Calculations on AuRhS2 (R-3m) with DFT-HSE06 yield a calculated least direct gap of 2.34 eV, a calculated band gap with spin-orbit coupling of 1.53 eV and a calculated least direct gap with spin-orbit coupling of 2.31 eV.
Calculations on C<sub>15</sub>H<sub>18</sub>N<sub>2</sub>O (P-1) with DFT-HSE06 yield a calculated least direct gap of 3.84 eV and a calculated band gap with spin-orbit coupling of 3.80 eV.
Calculations on IrSbS (Pca2<sub>1</sub>) with DFT-HSE06 yield a calculated least direct gap of 2.34 eV.
Calculations on Ba<sub>2</sub>CaMoO<sub>6</sub> (C2/m) with DFT-HSE06 yield a calculated least direct gap of 3.55 eV and a calculated band gap with spin-orbit coupling of 3.53 eV.
Calculations on CsBiZn<sub>2</sub>Br<sub>8</sub> (R-3) with DFT-HSE06 yield a calculated least direct gap of 3.70 eV, a calculated band gap with spin-orbit coupling of 2.62 eV and a calculated least direct gap with spin-orbit coupling of 2.62 eV.
Calculations on FrRb<sub>3</sub>S<sub>2</sub> (P-4m2) with DFT-HSE06 yield a calculated least direct gap of 2.73 eV, a calculated band gap with spin-orbit coupling of 2.53 eV and a calculated least direct gap with spin-orbit coupling of 2.69 eV.
With DFT-r2SCAN, we obtain for Na<sub>6</sub>Cd<sub>7</sub>S<sub>10</sub> (Cm) a calculated least direct gap of 1.62 eV.
With DFT-HSE06, we obtain for Bi2GeO5 (Cmc21) a calculated least direct gap of 3.86 eV and a calculated band gap with spin-orbit coupling of 3.48 eV. In the lab, Bi2GeO5 (orthorhombic, Cmc21) shows an optical gap of 3.35 eV (powder, nanostructure, from absorption edge near 370 nm, nanosheet microflowers, UV-vis diffuse reflectance).